DFT results

We ran r²SCAN+rVV10 on Co₂Rb₄S₅ (P1̄) and found that its net moment per formula unit is 0.00 μB.
When Cu2CrInO4 (C2/m) is calculated with optB86b-vdW+U (remark: not the ground state), the total magnetic moment is 0.00 μB/formula unit.
We ran r²SCAN+rVV10 on RaO (Fm-3m) and found that its total magnetic moment is 0.00 μB/formula unit.
When CdMnSSe (R3m) is calculated with DFT-PBE (remark: not the ground state), the magnetic moment is 5.00 μB/formula unit.
When GeN₂Zn₂ (Cm) is calculated with DFT-r2SCAN, the net moment is 0.00 μB/formula unit.
When FeO₆Pb₂Sb (C2/m) is calculated with DFT-r2SCAN, the total spin moment per formula unit is 0.00 μB.
When FeMn₅Pt₆ (C2/m) is calculated with DFT-HSE06 (remark: not the ground state), the total magnetic moment per formula unit is 26.34 μB.
When O₄₈Pb₁₆TcTi₁₅ (I4mm) is calculated with DFT-r2SCAN, the net magnetic moment is 0.00 μB per formula unit.
When post-perovskite calcium iridate is calculated with DFT-PBEsol, the total spin moment is 0.42 μB per formula unit.
We ran DFT-PBE on AsLaNi (P6₃/mmc) and found that its total magnetic moment is 0.00 μB per formula unit.
We ran r²SCAN+rVV10 on CsNpTe₃Zn (Cmcm) and found that its net moment per formula unit is 4.00 μB.
When Pb2MnTeO6 (Fm-3m) is calculated with r²SCAN+U, the net magnetic moment is 0.00 μB per formula unit.
We ran DFT-r2SCAN on cubic perovskite barium zirconate and found that its net magnetic moment per f.u. is 0.00 Bohr magnetons.
When Sc₅Te₈ (C2/m) is calculated with r²SCAN+rVV10, the net moment is 0.00 μB/formula unit.
We ran r²SCAN+rVV10 on AsBSi₂ (I4̄2d) and found that its total magnetic moment per formula unit is 0.00 μB.
When Y5Sb4Se (Immm) is calculated with r²SCAN+rVV10, the total magnetic moment per formula unit is 0.00 μB.